First-principles data

Task: estimate the PET-OMat-S (machine-learned potential) result for Co$_{2}$NiPd (space group P4/nmm).
Answer: volume of the unit cell (8 atoms) 96.38 Å³ and volume per atom 12.05 Å³

Task: estimate the PBEsol result for Ba5Au2O8 (space group I4/mmm).
Answer: unit cell volume 509.9 Å³ and number of formula units Z 2

Q: What does MACE-MPA-0+D3(BJ) (machine-learned potential) give for AlInN$_{2}$ (space group Pmc2$_{1}$)?
A: The cell volume is 102.0 Å³ and the number of formula units Z is 2.

Task: estimate the SevenNet-l3i5 (machine-learned potential) result for Zr3SiO8 (space group P-43m).
Answer: unit cell volume (12 atoms) 130.7 Å³

Task: estimate the r2SCAN result for Ti6CoRh5 (space group Cmmm).
Answer: conventional cell volume 348.7 Å³ and number of formula units Z 2

Q: What does MACE-MPA-0 (machine-learned potential) give for WPt$_{3}$ (space group P4/mmm)?
A: The unit cell volume is 63.03 Å³ and the number of formula units Z is 1.

Q: What does r2SCAN give for SrIn$_{3}$ (space group R-3m)?
A: The cell volume V (hexagonal axes, 12 atoms) is 368.0 Å³.

Q: What does HSE06 give for NaLa2AgTe4 (space group P2/m)?
A: The volume of the unit cell (Z = 1) is 264.6 Å³.

Task: estimate the r2SCAN result for double perovskite Ca$_{2}$ScNbO$_{6}$.
Answer: volume of the unit cell (Z = 2) 243.8 Å³ and volume per atom 12.19 Å³

Q: What does PET-OMAD-S (machine-learned potential) give for Ba$_{2}$YTi$_{3}$O$_{8}$ (space group P4/mmm)?
A: The unit-cell volume is 175.8 Å³ and the number of atoms in the cell is 14.

Q: What does r2SCAN+rVV10 give for TlFe$_{2}$Se$_{2}$ (space group C2/m)?
A: The cell volume V (10 atoms) is 210.0 Å³ and the volume per atom is 21.00 Å³.

Q: What does PET-OMat-S (machine-learned potential) give for antiperovskite ZnCo$_{3}$C?
A: The unit-cell volume is 51.96 Å³ and the number of atoms in the cell is 5.

Task: estimate the RPBE result for TaNbN (space group P3m1).
Answer: unit cell volume (Z = 1) 41.54 Å³

Task: estimate the PBE result for EuGdO2Br (space group C2/m).
Answer: volume of the conventional unit cell (Z = 4) 416.0 Å³ and volume per atom 20.80 Å³

Task: estimate the PET-OMat-S (machine-learned potential) result for Zr$_{8}$Cu$_{2}$GaPd (space group P422).
Answer: unit cell volume 236.7 Å³, number of formula units Z 1 and volume per atom 19.73 Å³

Task: estimate the rev-vdW-DF2 result for TeSe (space group P4/mmm).
Answer: unit cell volume (Z = 1) 56.40 Å³